Pt5BaSb3 (Cmcm, no. 63) was studied in r2SCAN meta-GGA, where its unit cell volume equals 786.6 Å³, its number of atoms in the cell equals 36 and its volume per atom equals 21.85 Å³.
PaNdN2Se (Pnnm, no. 58) was studied in r2SCAN meta-GGA, where its unit cell volume equals 381.8 Å³, its number of atoms in the cell equals 20 and its volume per atom equals 19.09 Å³.
LaSbOSe2 (P2/c, no. 13) was studied in r2SCAN meta-GGA, where its unit cell volume (20 atoms) equals 508.4 Å³.
Within r2SCAN meta-GGA, Ge2BiSb3Te8 (C222, no. 21) is found to have a unit-cell volume of 905.6 Å³, a number of atoms in the cell of 28 and a volume per atom of 32.34 Å³.
PaLaC2 (R-3m, no. 166) was studied in r2SCAN meta-GGA, where its unit cell volume (hexagonal axes) equals 219.7 Å³ and its number of atoms in the cell equals 12.
Within r2SCAN meta-GGA, Zn3Sr2Ba2 (R-3m, no. 166) is found to have a unit cell volume (hexagonal axes, Z = 3) of 757.9 Å³.
LaNiIrSnP (P4/nmm) was studied in r2SCAN meta-GGA, where its unit cell volume equals 179.5 Å³ and its number of atoms in the cell equals 10.
CuNiY (P-6m2, no. 187) was studied in HISS, where its unit cell volume equals 53.38 Å³ and its number of formula units Z equals 1.
Within r2SCAN meta-GGA, ZnCu2Cl4 (I-42m, no. 121) is found to have a volume of the unit cell of 301.6 Å³ and a number of atoms in the cell of 14.
epsilon-triiron nitride was studied in SevenNet-0 (machine-learned potential), where its unit-cell volume (8 atoms) equals 81.06 Å³.
CdSrPCl (Pmm2, no. 25) was studied in RPBE, where its unit cell volume (4 atoms) equals 115.9 Å³ and its volume per atom equals 28.98 Å³.
Within r2SCAN meta-GGA, BaGaSiH (P3m1) is found to have a unit-cell volume of 83.04 Å³, a number of formula units Z of 1 and a volume per atom of 20.76 Å³.
barium hypomanganate (R-3m, no. 166) was studied in GGA-PBE, where its unit cell volume (hexagonal axes, 39 atoms) equals 622.8 Å³.
NbReSe4 (Cm) was studied in r2SCAN+rVV10, where its volume of the unit cell equals 257.5 Å³ and its number of atoms in the cell equals 12.
Within r2SCAN+U, lithium cobalt(II) phosphate (Pc, no. 7) is found to have a conventional cell volume of 168.4 Å³, a number of atoms in the cell of 14 and a volume per atom of 12.03 Å³.
Within r2SCAN meta-GGA, AuAsO4 (C2/c, no. 15) is found to have a volume of the conventional unit cell (Z = 4) of 368.3 Å³.
simple cubic germanium (Pm-3m, no. 221) was studied in GGA-PBEsol, where its volume of the unit cell equals 18.98 Å³ and its number of atoms in the cell equals 1.
V2ErK3O8 (P-3m1, no. 164) was studied in GGA-PBEsol, where its cell volume equals 224.4 Å³ and its number of atoms in the cell equals 14.
Within PBEsol+U, Be7HgS6Se2 (P3m1, no. 156) is found to have a cell volume V (16 atoms) of 255.8 Å³ and a volume per atom of 15.99 Å³.
TiHfAl4O10 (Amm2, no. 38) was studied in HSE06 hybrid DFT, where its cell volume V (32 atoms) equals 338.2 Å³.
Mo2Lu2C3 (C2/m, no. 12) was studied in r2SCAN meta-GGA, where its unit-cell volume (14 atoms) equals 197.5 Å³ and its volume per atom equals 14.11 Å³.
Within r2SCAN meta-GGA, Pt2Sc2Sr (I4/mmm, no. 139) is found to have a unit-cell volume of 233.2 Å³ and a number of formula units Z of 2.
NiTl2Cl5 (I4mm, no. 107) was studied in r2SCAN meta-GGA, where its unit cell volume equals 450.7 Å³ and its number of formula units Z equals 2.
AlCsTe2 (Ama2, no. 40) was studied in r2SCAN meta-GGA, where its unit cell volume equals 742.0 Å³ and its number of atoms in the cell equals 16.
AuMo2C (R3m, no. 160) was studied in PET-OMAD-S (machine-learned potential), where its unit cell volume (hexagonal axes, Z = 3) equals 162.2 Å³ and its volume per atom equals 13.52 Å³.
Within GGA-PBEsol, lanthanum orthotantalate (P4/nbm, no. 125) is found to have a volume of the unit cell (12 atoms) of 162.9 Å³.
ordered MoAs0.5P1.5 (Cm, no. 8) was studied in PET-MAD-S 1.6 (machine-learned potential), where its volume of the unit cell (12 atoms) equals 184.7 Å³.
Within HSE06 hybrid DFT, CdSbP (I212121) is found to have a volume of the conventional unit cell of 319.8 Å³ and a number of formula units Z of 4.
Within GGA-PBEsol, GaIn3P4 (Amm2, no. 38) is found to have a unit cell volume of 384.4 Å³, a number of formula units Z of 2 and a volume per atom of 24.02 Å³.
Ca2SrNSb (P4/mmm, no. 123) was studied in r2SCAN meta-GGA, where its volume of the unit cell equals 123.5 Å³, its number of atoms in the cell equals 5 and its volume per atom equals 24.70 Å³.
Within PET-OMAD-S (machine-learned potential), Mg6ZnAl (Amm2) is found to have a volume of the conventional unit cell of 322.9 Å³ and a number of atoms in the cell of 16.
cubic strontium difluoride (Fm-3m, no. 225) was studied in GGA-PBEsol, where its volume of the conventional unit cell equals 193.6 Å³ and its number of formula units Z equals 4.